Calculated properties

Crystal & Symmetry & Theory & Result \\
\hline
GaHfF7 & Cmmm, no. 65 & r2SCAN+rVV10 & unit-cell volume 215.5 Å³; number of formula units Z 2; volume per atom 11.97 Å³ \\
Li9Ir8Al19 & P-31m, no. 162 & r²SCAN & unit-cell volume (36 atoms) 493.2 Å³ \\
MoRu & P-6m2 & PET-OMat-S (machine-learned potential) & unit-cell volume 29.47 Å³; number of formula units Z 1 \\
BaSrZrO4 & I4mm, no. 107 & r²SCAN & unit-cell volume (14 atoms) 226.9 Å³; volume per atom 16.21 Å³ \\